At the r2SCAN+U shifted to the HSE06 gap level, ScCrF6 in Fm-3m shows a direct absorption onset at α = 10 μm⁻¹ of 6.78 eV, a direct absorption coefficient at 589 nm of 0.00 per μm and a theoretical maximum power conversion efficiency of a 0.5 μm thick solar cell from direct absorption of 0.0 %.
According to r2SCAN shifted to the HSE06 gap, tetragonal lead fluoroberyllate (PbBeF4) in I41/amd has a long-wavelength refractive index of 1.59, an ε_inf of 2.54, an index of refraction at 589 nm of 1.61, a Δn(λ → ∞) of 0.029, a birefringence at 589 nm of 0.029 and a constringence of 49. In the lab, PbBeF4 (phase not stated) shows a refractive index of 1.62 (at 589 nm, greatest principal value).
At the r2SCAN with HSE06 band edges level, the N_O defect in titanite-type AlCaFO4Si (site 8f at 0.1 0.21 0.61) shows a number of unpaired electrons (q = +2) of 1, a number of unpaired electrons (q = +1) of 0.00, a number of unpaired electrons (q = 0) of 1 and a number of unpaired electrons (q = -1) of 0.00.
According to DFT-r2SCAN, orthorhombic Na2PtS2 in Cmc21 (at 300 K) has a phonon thermal conductivity (κ_ph) of 2.9 W/m-K, a monoisotopic lattice thermal conductivity of 2.9 W/m-K, a phonon thermal conductivity for a grain size of 100 nm of 2.3 W/m-K, a lattice heat diffusivity of 1.5 mm²/s, a volumetric specific heat at constant volume of 1.91 MJ/(m³ K) and a heat-capacity-weighted anharmonic linewidth-to-frequency ratio in percent of 3.4.
According to DFT-r2SCAN, CuCrHfS4 in Imma has a largest sphere-integrated spin magnetisation of 2.76 Bohr magnetons and an energy change from the most favourable altermagnetic order to the most favourable competing order of -28 meV per magnetic atom.
According to GAM, tetragonal Al2Au2CuSc2Zn in P-4m2 has a heat of formation of -0.4 eV per atom.
According to DFT-r2SCAN, orthorhombic Cd2GePbRb4 in Amm2 has a m*_h,b of 0.74 m_e, a hole effective mass along [100] of 1.3 m_e and a m_h* along c of 3.4 m_e.
At the DFT-PBEsol level, δ-Al3Ni2 in P-3m1 (+0.75% shear strain between [0001] and [11-20]) shows a density of states within about 0.2 eV of the Fermi energy of 0.260 states/eV per atom, an elastic strain energy of 0.215 meV atom⁻¹ and a shear stress of 0.696 GPa.
At the DFT-HSE06 level, rhombohedral In3Sc4Se8Tl in R-3m shows a theoretical band-gap energy of 0.6 eV.
At the DFT-HSE06 level, cubic F6YZr in Fm-3m shows a density of states within about 0.2 eV of the Fermi energy of 0.820 states/eV per atom.
According to DFT-HSE06, rhombohedral K4Sm3TbTe8 in R-3m (remark: 4f levels left out) has a theoretical band-gap energy of 1.9 eV.
According to DFT-r2SCAN, CuGeSiP3 in Cm has a Ge NQCC (absolute value) of 21.7 MHz, a frequency of the uppermost Ge NQR line of 3.62 MHz, a zz component of the Si electric-field-gradient tensor in its principal axis system of -2.23 ×10²¹ V/m² and an EFG asymmetry parameter η at the Si site of 0.06.
According to r2SCAN+SOC, rhombohedral NaSmTe2 in R-3m (remark: The undoped crystal's own electrons and holes change the coefficient by 10 μV/K or more up to 10¹⁸ per cm³ at 900 K, and the second set's often at heavier doping and lower temperature too. Those values hang on the gap, and on giving electrons and holes the same relaxation time. r2SCAN usually makes a gap too narrow. In the DFT code and without spin-orbit coupling, HSE06 gives these bands a gap of 1.72 eV) has an intrinsic conductivity per unit relaxation time (σ/τ) at T = 600 K of 0.00015 ×10¹⁸ per Ω m s and an intrinsic conductivity per unit relaxation time (σ/τ) at T = 900 K of 0.010 ×10¹⁸ per Ω m s.
At the DFT-r2SCAN level, tetragonal GaNNiSc in P4/nmm shows a compression modulus of 151 GPa.
At the DFT-r2SCAN level, monoclinic O8ReSm3 in P21/c (remark: 4f levels left out) shows an E above hull of 0.0 meV atom⁻¹, a density of 8.27 g/cm³ and a ΔE_f with SOC of -3.079 eV per atom.
According to DFT-r2SCAN, cubic Mg3NiSr in Pm-3m has a heat of formation of 0.0 eV per atom.